Calculated properties

Calculations on IrZnGe2 in Cmcm with r2SCAN meta-GGA yield an imaginary part of the dielectric constant due to interband transitions at 3 eV of 18 and an imaginary part of the dielectric constant due to interband transitions at 5 eV of 13.
Calculations on Ca2AgZn3Al4 in P-4m2 with r2SCAN meta-GGA yield an imaginary part of the dielectric constant due to interband transitions at 3 eV of 15 and an imaginary part of the dielectric constant due to interband transitions at 5 eV of 4.9.
Calculations on NdNiSb2 in P4/nmm with r2SCAN meta-GGA yield an imaginary part of the dielectric constant due to interband transitions at 0.5 eV of 95, an imaginary part of the dielectric constant due to interband transitions at 0.75 eV of 50, an imaginary part of the dielectric constant due to interband transitions at 1 eV of 31, an imaginary part of the dielectric constant due to interband transitions at 1.25 eV of 23, an imaginary part of the dielectric constant due to interband transitions at 1.5 eV of 14 and an imaginary part of the dielectric constant due to interband transitions at 2 eV of 10.
Calculations on Er5Pt3 in P63/mcm with r2SCAN meta-GGA yield an imaginary part of the dielectric constant due to interband transitions at 0.5 eV of 66, an imaginary part of the dielectric constant due to interband transitions at 0.75 eV of 56, an imaginary part of the dielectric constant due to interband transitions at 1 eV of 46, an imaginary part of the dielectric constant due to interband transitions at 1.25 eV of 32, an imaginary part of the dielectric constant due to interband transitions at 1.5 eV of 25 and an imaginary part of the dielectric constant due to interband transitions at 2 eV of 19.
Calculations on SrScPd2 in P4/mmm with r2SCAN meta-GGA yield an imaginary part of the dielectric constant due to interband transitions at 3 eV of 6.1 and an imaginary part of the dielectric constant due to interband transitions at 5 eV of 8.9.
Calculations on Y2Zn2Ge3 in Cmcm with r2SCAN meta-GGA yield an imaginary part of the dielectric constant due to interband transitions at 0.5 eV of 47, an imaginary part of the dielectric constant due to interband transitions at 0.75 eV of 40, an imaginary part of the dielectric constant due to interband transitions at 1 eV of 46, an imaginary part of the dielectric constant due to interband transitions at 1.25 eV of 38, an imaginary part of the dielectric constant due to interband transitions at 1.5 eV of 30 and an imaginary part of the dielectric constant due to interband transitions at 2 eV of 19.
With r2SCAN meta-GGA, we obtain for Pd8Te in I4/mmm an imaginary part of the dielectric constant due to interband transitions at 3 eV of 9.7 and an imaginary part of the dielectric constant due to interband transitions at 5 eV of 5.6.
Calculations on Cu3Ag2Ga8 in P2/m with r2SCAN meta-GGA yield an imaginary part of the dielectric constant due to interband transitions at 3 eV of 10 and an imaginary part of the dielectric constant due to interband transitions at 5 eV of 4.4.
With r2SCAN meta-GGA, we obtain for Sc2PtGa8 in P4/mmm an imaginary part of the dielectric constant due to interband transitions at 3 eV of 16 and an imaginary part of the dielectric constant due to interband transitions at 5 eV of 8.0.
With r2SCAN meta-GGA, we obtain for Ca5In6 in Immm an imaginary part of the dielectric constant due to interband transitions at 0.5 eV of 43, an imaginary part of the dielectric constant due to interband transitions at 0.75 eV of 29, an imaginary part of the dielectric constant due to interband transitions at 1 eV of 33, an imaginary part of the dielectric constant due to interband transitions at 1.25 eV of 26, an imaginary part of the dielectric constant due to interband transitions at 1.5 eV of 20 and an imaginary part of the dielectric constant due to interband transitions at 2 eV of 11.
With r2SCAN meta-GGA, we obtain for Nb3AuGa2 in Cmmm an imaginary part of the dielectric constant due to interband transitions at 0.5 eV of 52, an imaginary part of the dielectric constant due to interband transitions at 0.75 eV of 40, an imaginary part of the dielectric constant due to interband transitions at 1 eV of 30, an imaginary part of the dielectric constant due to interband transitions at 1.25 eV of 24, an imaginary part of the dielectric constant due to interband transitions at 1.5 eV of 23 and an imaginary part of the dielectric constant due to interband transitions at 2 eV of 20.
Calculations on Ca2HfNbN4 in P2/m with r2SCAN meta-GGA yield an imaginary part of the dielectric constant due to interband transitions at 3 eV of 7.9 and an imaginary part of the dielectric constant due to interband transitions at 5 eV of 3.4.
Calculations on Sc6Ir2Ga in Immm with r2SCAN meta-GGA yield an imaginary part of the dielectric constant due to interband transitions at 3 eV of 12 and an imaginary part of the dielectric constant due to interband transitions at 5 eV of 8.9.
With r2SCAN meta-GGA, we obtain for Sr3Ga2Sn3 in Cmcm an imaginary part of the dielectric constant due to interband transitions at 0.5 eV of 44, an imaginary part of the dielectric constant due to interband transitions at 0.75 eV of 29, an imaginary part of the dielectric constant due to interband transitions at 1 eV of 24, an imaginary part of the dielectric constant due to interband transitions at 1.25 eV of 19, an imaginary part of the dielectric constant due to interband transitions at 1.5 eV of 17 and an imaginary part of the dielectric constant due to interband transitions at 2 eV of 21.
Calculations on SrMgAu2In in I-4m2 with r2SCAN meta-GGA yield an imaginary part of the dielectric constant due to interband transitions at 3 eV of 6.0 and an imaginary part of the dielectric constant due to interband transitions at 5 eV of 5.0.
With r2SCAN meta-GGA, we obtain for La2AgZn3Al4 in P-4m2 an imaginary part of the dielectric constant due to interband transitions at 3 eV of 15 and an imaginary part of the dielectric constant due to interband transitions at 5 eV of 8.2.